At the r2SCAN level, silicon at the lanthanum position next to germanium at the lanthanum position in hexagonal lanthanum oxide shows a metastable trap level Et − Ev (2+/+) of 2.81 eV and a metastable trap level Et − Ev (+/0) of 1.68 eV.
At the HSE06 level, an oxygen vacancy next to magnesium at the zirconium position in monoclinic zirconia shows a metastable trap level Et − Ev (+/0) of 0.76 eV and a metastable trap depth Ec − Et (+/0) of 4.45 eV.
According to HSE06, nitrogen at the oxygen position next to nitrogen at the oxygen position in zircon (ZrSiO4) (remark: the host may rearrange around N_O–N_O(+3)) has a metastable trap level Et − Ev (3+/2+) of 2.04 eV and a metastable trap depth Ec − Et (3+/2+) of 4.41 eV.
According to HSE06, zinc at the aluminum position next to germanium at the aluminum position in aluminum nitride (AlN) has a metastable trap level Et − Ev (-/2-) of 4.71 eV and a metastable trap depth Ec − Et (-/2-) of 0.88 eV.
At the r2SCAN level, an oxygen self-interstitial next to zirconium at the hafnium position in baddeleyite-type hafnium oxide shows a metastable trap level Et − Ev (2+/+) of 0.00 eV, a metastable trap level Et − Ev (+/0) of 0.28 eV, a metastable trap level Et − Ev (0/-) of 1.92 eV and a metastable trap level Et − Ev (-/2-) of 1.36 eV.
According to r2SCAN, lanthanum at the aluminum position next to germanium at the aluminum position in sapphire (alumina) (remark: some electrons of Ge_Al–La_Al(-3) may be the host's own) has a metastable trap level Et − Ev (2-/3-) of 6.64 eV.
According to HSE06, the copper interstitial next to gallium at the silicon position in α-quartz silica in No. 154 has a metastable trap level Et − Ev (0/-) of 7.51 eV and a metastable trap depth Ec − Et (0/-) of 0.27 eV.
At the r2SCAN level, a scandium vacancy next to magnesium at the scandium position in cubic scandium oxide shows a metastable trap level Et − Ev (-/2-) of 1.60 eV and a metastable trap level Et − Ev (2-/3-) of 1.04 eV.
At the HSE06 level, phosphorus at the silicon position next to carbon at the silicon position in β-silicon nitride in No. 176 (remark: C_Si–P_Si(-5) can rearrange into a lower defect; C_Si–P_Si(-5) has rearranged away from the named sites; the host may rearrange around C_Si–P_Si(-5); C_Si–P_Si(-5) may not be converged; some electrons of C_Si–P_Si(-5) may be the host's own) shows a metastable trap level Et − Ev (4-/5-) of 4.58 eV and a metastable trap depth Ec − Et (4-/5-) of 1.20 eV.
At the r2SCAN level, phosphorus at the tellurium position next to phosphorus at the tellurium position in cadmium telluride (CdTe) shows a metastable trap level Et − Ev (-/2-) of 0.29 eV.
At the r2SCAN level, Mg on Ga's site next to a vacancy of P in zinc-blende GaP in F-43m shows a metastable trap level Et − Ev (2+/+) of 0.08 eV and a metastable trap level Et − Ev (+/0) of -0.06 eV.
At the HSE06 level, a zirconium vacancy next to an oxygen vacancy in ordered Hf0.5Zr0.5O2 in No. 7 (an ordered alloy) (remark: v_O–v_Zr(-6) may not be converged) shows a metastable trap level Et − Ev (5-/6-) of 5.48 eV and a metastable trap depth Ec − Et (5-/6-) of 0.11 eV.
At the HSE06 level, an oxygen vacancy next to fluorine at the oxygen position in zinc oxide (ZnO) shows a metastable trap level Et − Ev (3+/2+) of 1.54 eV, a metastable trap depth Ec − Et (3+/2+) of 0.99 eV, a metastable trap level Et − Ev (2+/+) of 0.84 eV and a metastable trap depth Ec − Et (2+/+) of 1.69 eV.
According to r2SCAN, a nitrogen vacancy next to carbon at the boron position in boron nitride (BN) in No. 216 (remark: C_B–v_N can rearrange into a lower defect) has a metastable trap level Et − Ev (0/-) of 4.13 eV.
According to HSE06, zinc at the indium position next to carbon at the phosphorus position in indium phosphide (InP) has a metastable trap level Et − Ev (+/0) of 0.27 eV and a metastable trap depth Ec − Et (+/0) of 1.08 eV.
At the HSE06 level, silicon at the gallium position next to oxygen at the arsenic position in gallium arsenide (GaAs) (remark: O_As–Si_Ga(-2) has rearranged away from the named sites) shows a metastable trap level Et − Ev (-/2-) of 0.80 eV and a metastable trap depth Ec − Et (-/2-) of 0.55 eV.
According to r2SCAN, nitrogen at the oxygen position in magnesium oxide (MgO) has a metastable trap level Et − Ev (3+/2+) of -0.57 eV and a metastable trap level Et − Ev (2+/+) of -1.01 eV.
At the r2SCAN level, an oxygen vacancy next to antimony at the germanium position in rutile germanium dioxide in No. 136 shows a metastable trap level Et − Ev (3+/2+) of 0.26 eV and a metastable trap level Et − Ev (2+/+) of 0.30 eV.
At the HSE06 level, As on N's site next to F on N's site in wurtzite GaN in P63mc shows a metastable trap level Et − Ev (2+/+) of 2.46 eV, a metastable trap depth Ec − Et (2+/+) of 0.74 eV, a metastable trap level Et − Ev (+/0) of 1.95 eV and a metastable trap depth Ec − Et (+/0) of 1.24 eV.
At the HSE06 level, a zinc vacancy next to nitrogen at the selenium position in zinc selenide (ZnSe) (remark: N_Se–v_Zn can rearrange into a lower defect) shows a metastable trap level Et − Ev (-/2-) of 0.59 eV and a metastable trap depth Ec − Et (-/2-) of 1.82 eV.
At the r2SCAN level, the oxygen interstitial next to phosphorus at the carbon position in 4H-silicon carbide in No. 186 (remark: P_C–O_i(+1) is lower with its parts further apart) shows a metastable trap level Et − Ev (+/0) of 2.34 eV.